Simulation summary

ZnHfS2O (Cc); DFT (r2SCAN); directional harmonic mean hole mass ⟨1/mh*⟩⁻¹: 0.583 m_0; maximum zone-centre phonon frequency ω_max of the modelled cell: 672.0 1/cm
cubic MnCr (Pm3̄m), 1 + 1 superlattice; BEEF-vdW; atomic volume: 11.3 Å³ per atom
orthorhombic Sr₂BiGaO₅ (Cmc2₁); hybrid DFT (HSE06); theoretical minimum direct energy gap: 3.29 eV; theoretical Eg (with SOC): 2.79 eV; theoretical minimum direct band gap with spin-orbit coupling: 3.01 eV
monoclinic Y₅SiSe₅ (C2/m); r²SCAN+rVV10; width of the energy range where the principal components of Re ε differ in sign: 0.18 eV; absorptive part ε2 of the interband dielectric function averaged from 800 to 2500 nm: 1.9
BaPtSeO6 (P312); hybrid DFT (HSE06); theoretical minimum direct energy gap: 3.86 eV; theoretical Eg (with SOC): 3.61 eV; theoretical minimum direct band gap with spin-orbit coupling: 3.61 eV
rhombohedral LaAlO3 (R-3c), F on O's site next to a vacancy of Al; hybrid DFT (HSE06) (remark: the host may rearrange around F_O–v_Al(+2); a level of F_O–v_Al may be missing); magnetic moment (q = +2): 2 Bohr magnetons
rhombohedral Mg₂InCr₃S₈ (R3̄m), at 300 K; DFT (r2SCAN); lattice contribution to the thermal conductivity parallel to a: 12 W m⁻¹ K⁻¹; lattice contribution to the b-axis thermal conductivity: 12 W m⁻¹ K⁻¹; c-axis lattice thermal conductivity: 12 W m⁻¹ K⁻¹
triclinic ferrous titanate(001) surface (P1̄), on: cation; r²SCAN+U; energy of adsorption of CO at a metal or metalloid ion site: -0.57 eV; energy of adsorption of H₂O at a metal or metalloid ion site: -0.77 eV; relative energy of adsorption ΔEad(CO) − ΔEad(H₂O) at a surface metal or metalloid ion: 0.20 eV
rhombohedral K₈Sr₈Zr₃Ti₅Ru₈O₄₈ (R3m); DFT (r2SCAN); largest atomic magnetic moment: 1.44 Bohr magnetons; μ_0M_s: 0.00 T; magnetic energy difference ΔE = E_other − EFM (lowest-energy other order): -121 meV per magnetic atom
RbK2OsO4 (I-4m2), (100) surface, 9.5 Å film; DFT (r2SCAN) (remark: doubtful: the reference from which the result counts may be unsound); surface energy per unit area: 0.52 J/m^2
LaFe3(BO3)4 (R32), (10-11) surface, ending in O over O and B, from the bulk band edges; hybrid DFT (HSE06); surface electron affinity χ: 3.83 eV
Co2(AsO4)Cl (P21/m); r²SCAN+U; formation energy relative to the convex hull: 0.0 meV per atom; crystal density: 4.30 g/cm3